First-principles data

According to DFT (r2SCAN), Au$_3$In (Pm-3m, #221) has a volume of the conventional unit cell (Z = 1) of 73.58 Å³.

At the r²SCAN+U level, CdFe$_2$F$_6$ (P4$_2$/mnm, #136) shows a cell volume of 237.6 Å³ and a number of formula units Z of 2.

At the rVV10 level, NdTe$_2$ (neodymium ditelluride) (P4/nmm, #129) shows a unit cell volume (Z = 2) of 193.1 Å³ and a volume per atom of 32.18 Å³.

According to DFT (r2SCAN), Ca2Pd2Ga (Fdd2) has a cell volume V of 865.6 Å³ and a number of atoms in the cell of 40.

At the DFT-PBEsol level, Cd$_3$Zn$_2$Se$_5$ (R3m, #160) shows a volume of the conventional unit cell (hexagonal axes) of 775.1 Å³ and a number of formula units Z of 3.

According to DFT (r2SCAN), Ba$_3$SrO$_3$ (R3m, #160) has a cell volume (hexagonal axes) of 518.1 Å³, a number of formula units Z of 3 and a volume per atom of 24.67 Å³.

According to DFT-PBEsol, SnC$_3$O$_8$ (Cmmm, #65) has a cell volume V of 219.6 Å³ and a number of formula units Z of 2.

At the DFT (r2SCAN) level, orthorhombic SnHfTe₃ (Pnma) shows a volume of the unit cell of 690.6 Å³ and a number of atoms in the cell of 20.

According to DFT (r2SCAN), Sr$_2$ZnO$_2$Cl$_2$ (I4/mmm, #139) has a volume of the unit cell (Z = 2) of 252.6 Å³.

At the SevenNet-l3i5 (machine-learned potential) level, Li$_6$PO$_5$F (F-43m, #216) shows a unit cell volume of 558.2 Å³ and a number of atoms in the cell of 52.

At the DFT (r2SCAN) level, CuAuSn$_6$ (C2/m, #12) shows a volume of the unit cell (Z = 4) of 848.6 Å³ and a volume per atom of 26.52 Å³.

According to DFT (LDA), cinnabar-type CdTe (P3121) has a volume of the unit cell of 176.6 Å³, a number of formula units Z of 3 and a volume per atom of 29.43 Å³.

At the hybrid DFT (HSE06) level, Sr$_2$GeO$_4$ (strontium orthogermanate) (Fddd, #70) shows a unit cell volume of 899.6 Å³, a number of atoms in the cell of 56 and a volume per atom of 16.06 Å³.

At the DFT (r2SCAN) level, Fe$_3$Pd$_3$Pt$_2$ (Cmmm, #65) shows a cell volume of 226.7 Å³ and a number of atoms in the cell of 16.

According to DFT (r2SCAN), SrS$_4$ (strontium tetrasulfide) (C2, #5) has a cell volume V of 270.2 Å³ and a number of formula units Z of 2.

According to DFT-PBEsol, SrAu$_3$Pb (P4/nmm, #129) has a unit cell volume of 242.1 Å³ and a number of atoms in the cell of 10.